First-principles data

When orthorhombic Na₂LiAlSb₂ (space group Ibam) is calculated with r²SCAN+rVV10 shifted to the HSE06 gap, the refractive index in the long-wavelength limit is 2.96, the optical dielectric constant is 8.79, the optical constant n at 589 nm is 3.63, the long-wavelength Δn is 0.189, the Δn at 589 nm is 0.411 and the threshold energy for direct absorption of 1 per micrometer is 1.91 eV.
When amorphous Ge38Ga30Te32 is calculated with r²SCAN+rVV10 (remark: a learned potential made the glass; this method failed its lab check; its conductivities tend to be low), the thermal conductivity (Allen-Feldman, 100 K) is 0.197 W/m-K, the thermal conductivity (Allen-Feldman, 150 K) is 0.213 W/m-K, the thermal conductivity (Allen-Feldman, 200 K) is 0.219 W/m-K, the thermal conductivity (Allen-Feldman, 250 K) is 0.223 W/m-K, the thermal conductivity (Allen-Feldman, 400 K) is 0.227 W/m-K and the thermal conductivity (Allen-Feldman, 500 K) is 0.228 W/m-K.
We ran DFT (r2SCAN) on tetragonal Sr₂Zr₂Sb₂OF₂ (space group I4/mmm) and found that its unscreened plasma frequency is 0.79 eV, its v_F,rms is 2.44 ×10⁵ m/s, its product of resistivity and mean free path is 233 ×10⁻¹⁶ Ω m², its min. plasma freq. is 0.15 eV, its maximum plasma frequency is 0.97 eV and its product of bulk resistivity and mean free path (ρ_0λ) along the optimal axis is 159 ×10⁻¹⁶ Ω m².
We ran DFT (PBEsol) on rhombohedral CdScAsSe (space group R3m) (on the lattice of CdYAsSe) and found that its static ε_r is 14.
When monoclinic ordered Sn₀.₇₅Ge₀.₂₅Se (space group Pm) is calculated with hybrid DFT (HSE06), the calculated band-gap energy is 0.9 eV.
We ran DFT (r2SCAN) on perovskite LaErO₃ (at 300 K) and found that its 50% thermal conductivity accumulation frequency is 48 1/cm and its 90% thermal conductivity accumulation frequency is 262 1/cm.
When cubic ZnV₄S₈ (space group F4̄3m) (double counting: fixed, bands: pbesol, kelvin: 600) is calculated with PBEsol+DMFT at 600 K with a fixed double counting, the magnetic-ion character at the poorer band edge in DMFT, set to 0 if gapless or if a wide band determines the gap is 0.00 %.
When rhombohedral FeB₄N₄ (space group R3̄m) is calculated with DFT (r2SCAN) (remark: the magnetic order is undecided), the maximum local magnetic moment is 2.88 μ_B, the magnetization is 0.57 T, the absolute DOS spin polarization at E_F is 68 % and the FM stabilisation energy against the most favourable competing order is 0.0 meV per magnetic atom.
We ran r²SCAN with spin–orbit coupling on p-type conduction in monoclinic SrHfV₂O₈ (space group C2/m) and found that its highest power factor normalised by the relaxation time at 300 K is 9.3 ×10¹⁰ W/(m K² s), its highest power factor normalised by the relaxation time at 600 K is 23 ×10¹⁰ W/(m K² s) and its highest power factor normalised by the relaxation time at 900 K is 29 ×10¹⁰ W/(m K² s).
We ran r²SCAN+rVV10 on rhombohedral ScBi₂Te₄ (space group R3̄m) and found that its E_f is -0.5 eV/atom.
When trigonal La₃ScAl₂O₉ (space group P3̄m1) is calculated with DFT (r2SCAN), the ratio of bulk to shear moduli (K/G) is 1.63, the speed of sound (longitudinal) is 7.47 km/s, the speed of sound (transverse waves) is 4.34 km/s, the v_m is 4.81 km/s, the Debye temperature T_D is 633 K and the κ_L,min is 1.8 W/m-K.
When CaAgIn4 (space group Cmcm) is calculated with DFT (r2SCAN), the elastic constant C11 is 78.2 GPa, the elastic constant C12 is 32.2 GPa, the elastic constant C13 is 43.6 GPa, the elastic constant C22 is 92.7 GPa, the elastic constant C23 is 32.3 GPa and the elastic constant C33 is 74.4 GPa.
When orthorhombic ordered In₀.₈Ga₀.₂P₀.₂As₀.₈ (space group Imm2) is calculated with DFT (r2SCAN), the compression modulus is 61 GPa.
When UCuC2 (space group P4/nmm) is calculated with MACE-MPA-0 (machine-learned potential), the lowest q = 0 optical phonon frequency ν_opt (minus sign if imaginary) is 83.48 1/cm.
When monoclinic Zr₂TiNi₂Pd₂As₄ (space group Pm) is calculated with r²SCAN with spin–orbit coupling (remark: The undoped crystal's own electrons and holes change the coefficient by 10 μV/K or more up to 10²⁰ per cm³ at 300 K, up to 10²¹ at 600 K and up to 10²¹ at 900 K, and the second set's often at heavier doping and lower temperature too. Those values, of which some even have their sign reversed, hang on the overlap, and on giving electrons and holes the same relaxation time. r2SCAN can close a real gap. HSE06 gives these bands no gap), the intrinsic Seebeck coefficient along the least conductive principal axis at 300 K is 5 uV/K, the intrinsic Seebeck coefficient along the least conductive principal axis at 600 K is -27 uV/K and the intrinsic Seebeck coefficient along the least conductive principal axis at 900 K is -54 uV/K.
When trigonal Ba₃NiTa₂O₉ (space group P3̄m1) is calculated with r²SCAN0 (remark: in its own antiferromagnetic order), the magnetic moment is 0.0 μB/atom.
When a film of ε-GaSe (0001) on rhombohedral SnSb₂Te₄ (0001) is calculated with r²SCAN+rVV10, the interface separation energy is 0.218 J/m^2, the minimum atom–atom distance between film and substrate is 3.74 angstrom and the interfacial dipole energy is -0.0225 eV.
When calciborite (CaB2O4) (space group Pccn) is calculated with DFT (r2SCAN), the conduction-band effective mass is 0.63 m_0.
We ran r²SCAN with HSE06 band edges on a V_{Cu} center in monoclinic Cu₂GeSe₃ (space group Cc) (site 4a at 0.01 0.25 0.5, in the growth that favours it most) (remark: further charges may be stable) and found that its defect formation energy with E_F halfway between the VBM and CBM is 0.30 eV.
When CsScS2 (space group R-3m) is calculated with r²SCAN+rVV10, the ratio of bulk to shear moduli (K/G) is 1.61, the speed of sound (longitudinal) is 4.96 km/s, the speed of sound (transverse waves) is 2.89 km/s, the v_m is 3.21 km/s, the Debye temperature T_D is 325 K and the κ_L,min is 0.69 W/m-K.
When cubic Ir₂Si (space group Fm3̄m) is calculated with DFT (PBEsol), the mean density of states in a window of roughly ±0.2 eV centred on E_F is 0.832 states/eV per atom, the mean Fermi speed is 6.484 10⁵ m/s, the Voigt–Reuss–Hill shear modulus is 73.00 GPa, the Hill-averaged Young's modulus is 201.4 GPa, the VRH Poisson's ratio is 0.379 and the longitudinal sound velocity v_l (polycrystalline) is 4.906 km/s.
We ran DFT (r2SCAN) on orthorhombic Ba₂ScGaO₅ (space group Imma) (at 300 K) and found that its lattice thermal conductivity (k_L) is 3.2 W/m-K, its monoisotopic lattice thermal conductivity is 3.2 W/m-K, its lattice thermal conductivity at a grain size of 100 nm is 2.4 W/m-K, its thermal diffusivity of the lattice is 1.4 mm²/s, its heat capacity at constant volume (C_v) is 2.25 MJ/(m³ K) and its heat-capacity-weighted mean anharmonic linewidth relative to frequency (%) is 3.3.
We ran r²SCAN+rVV10 on tetragonal Rb₂NpO₄ (space group I4/mmm) and found that its volume is 18 Å³ per atom.
When Pt2AuZn3 (space group P4/mmm) is calculated with DFT (r2SCAN), the Fermi-level DOS projected onto Pt 5d orbitals (per eV per Pt atom) is 0.19, the Fermi-level DOS projected onto Au 5d orbitals (per eV per Au atom) is 0.095 and the Fermi-level DOS projected onto Zn 3d orbitals (per eV per Zn atom) is 0.007.
When TaMnSi (space group P-62m) is calculated with DFT (r2SCAN) (remark: metallic, and in good metals electrons carry most of the heat), the ratio of bulk to shear moduli (K/G) is 1.51, the speed of sound (longitudinal) is 5.54 km/s, the speed of sound (transverse waves) is 3.29 km/s, the v_m is 3.64 km/s, the Debye temperature T_D is 449 K and the κ_L,min is 1.2 W/m-K.
We ran DFT (PBEsol) on tetragonal Mn₂CrSi (space group I4/mmm) (remark: doubtful) and found that its calculated band-gap energy is 0.0 eV.
We ran DFT (r2SCAN) on orthorhombic LaPdZn₂Ga (space group Imm2) and found that its unscreened plasma frequency is 4.32 eV, its v_F,rms is 5.07 ×10⁵ m/s, its product of resistivity and mean free path is 15.2 ×10⁻¹⁶ Ω m², its min. plasma freq. is 4.12 eV, its maximum plasma frequency is 4.49 eV and its product of bulk resistivity and mean free path (ρ_0λ) along the optimal axis is 13.5 ×10⁻¹⁶ Ω m².
When tetragonal Ca₅Au₄Ga (space group P4/mmm) is calculated with DFT (r2SCAN), the number of electrons in occupied 5d states per Au atom is 9.8, the E_F-referenced center of mass of the occupied Au 5d partial DOS is -4.70 eV, the number of electrons in occupied 4s states per Ga atom is 1.6, the E_F-referenced center of mass of the occupied Ga 4s partial DOS is -5.71 eV, the number of electrons in occupied 4p states per Ga atom is 2.9 and the E_F-referenced center of mass of the occupied Ga 4p partial DOS is -1.30 eV.
When hexagonal Laves phase CeOs₂ is calculated with DFT (r2SCAN), the unscreened free-electron (Drude) plasma energy is 3.25 eV, the minimum unscreened plasma energy over polarizations is 2.94 eV, the lowest plasmon excitation energy is 14.00 eV, the absorptance averaged over the solar spectrum in the opaque limit is 35 %, the luminous transmittance of a 10 nm thick film is 12 % and the spectral width of the hyperbolic regime is 0.00 eV.
We ran r²SCAN+rVV10 on a film of orthorhombic Ti₃B₄ (001) on tetragonal zinc tin arsenide (101) (remark: this method failed a lab check: work of separation) and found that its interface separation energy is 2.22 J/m^2.
We ran DFT (r2SCAN) on trigonal TaNbRu (space group P3m1) and found that its perceptual lightness L* is 85, its colour parameter a* is 0.00, its CIE b* is 2 and its CIE 1976 a,b chroma is 2.
When tetragonal LaFe₂Al₂B (space group P4/mmm) is calculated with DFT (r2SCAN), the mean Bader effective charge Q_B of La is 1.31 e, the mean Bader effective charge Q_B of Fe is -0.90 e, the mean Bader effective charge Q_B of Al is 0.64 e and the mean Bader effective charge Q_B of B is -0.78 e.